{"compound": "ottemannite Sn2S3", "space_group": "Pnma", "method": "r²SCAN+rVV10", "heat capacity at 50 K and constant volume [J/(mol K)]": 35.0, "heat capacity at 100 K and constant volume [J/(mol K)]": 71.5, "heat capacity at 200 K and constant volume [J/(mol K)]": 105.0, "heat capacity at 298 K and constant volume [J/(mol K)]": 115.0, "heat capacity at 600 K and constant volume [J/(mol K)]": 122.0, "heat capacity at 1000 K and constant volume [J/(mol K)]": 124.0, "expt.": "heat capacity = 28.711 cal/(mol K) (298 K)"}
{"compound": "CuFeS2 (copper iron sulfide)", "space_group": "#122", "method": "r2SCAN", "heat capacity at 50 K and constant volume [J/(mol K)]": 24.8, "heat capacity at 100 K and constant volume [J/(mol K)]": 51.6, "heat capacity at 200 K and constant volume [J/(mol K)]": 80.0, "heat capacity at 298 K and constant volume [J/(mol K)]": 89.6, "heat capacity at 600 K and constant volume [J/(mol K)]": 97.2, "heat capacity at 1000 K and constant volume [J/(mol K)]": 98.8, "expt.": "heat capacity = 100 J/(mol K) (chalcopyrite, 292 to 323 K)"}
{"compound": "Ba2N2I", "space_group": "C2/c", "method": "r²SCAN+rVV10", "heat capacity at 50 K and constant volume [J/(mol K)]": 48.5, "heat capacity at 100 K and constant volume [J/(mol K)]": 76.0, "heat capacity at 200 K and constant volume [J/(mol K)]": 99.5, "heat capacity at 298 K and constant volume [J/(mol K)]": 108.5, "heat capacity at 600 K and constant volume [J/(mol K)]": 118.5, "heat capacity at 1000 K and constant volume [J/(mol K)]": 122.0}
{"compound": "Ba4OF6", "space_group": "P63mc", "method": "r2SCAN", "heat capacity at 50 K and constant volume [J/(mol K)]": 89, "heat capacity at 100 K and constant volume [J/(mol K)]": 173, "heat capacity at 200 K and constant volume [J/(mol K)]": 236, "heat capacity at 298 K and constant volume [J/(mol K)]": 255, "heat capacity at 600 K and constant volume [J/(mol K)]": 270, "heat capacity at 1000 K and constant volume [J/(mol K)]": 273}
{"compound": "half-Heusler TiNiGe", "space_group": "#216", "method": "r2SCAN", "heat capacity at 50 K and constant volume [J/(mol K)]": 9.0, "heat capacity at 100 K and constant volume [J/(mol K)]": 34.5, "heat capacity at 200 K and constant volume [J/(mol K)]": 60.0, "heat capacity at 298 K and constant volume [J/(mol K)]": 67.5, "heat capacity at 600 K and constant volume [J/(mol K)]": 72.9, "heat capacity at 1000 K and constant volume [J/(mol K)]": 74.1}
{"compound": "ordered ZnTe0.8S0.2", "space_group": "#44", "method": "r²SCAN+rVV10", "heat capacity at 50 K and constant volume [J/(mol K)]": 18.8, "heat capacity at 100 K and constant volume [J/(mol K)]": 34.8, "heat capacity at 200 K and constant volume [J/(mol K)]": 45.0, "heat capacity at 298 K and constant volume [J/(mol K)]": 47.6, "heat capacity at 600 K and constant volume [J/(mol K)]": 49.2, "heat capacity at 1000 K and constant volume [J/(mol K)]": 49.6}
{"compound": "Pr(HCO2)3", "space_group": "#160", "method": "r2SCAN", "heat capacity at 50 K and constant volume [J/(mol K)]": 34, "heat capacity at 100 K and constant volume [J/(mol K)]": 95, "heat capacity at 200 K and constant volume [J/(mol K)]": 150, "heat capacity at 298 K and constant volume [J/(mol K)]": 176, "heat capacity at 600 K and constant volume [J/(mol K)]": 234, "heat capacity at 1000 K and constant volume [J/(mol K)]": 274}
{"compound": "Cu2HgSiSe2S2", "space_group": "#5", "method": "r2SCAN", "heat capacity at 50 K and constant volume [J/(mol K)]": 67.2, "heat capacity at 100 K and constant volume [J/(mol K)]": 120.0, "heat capacity at 200 K and constant volume [J/(mol K)]": 166.4, "heat capacity at 298 K and constant volume [J/(mol K)]": 182.4, "heat capacity at 600 K and constant volume [J/(mol K)]": 195.2, "heat capacity at 1000 K and constant volume [J/(mol K)]": 197.6}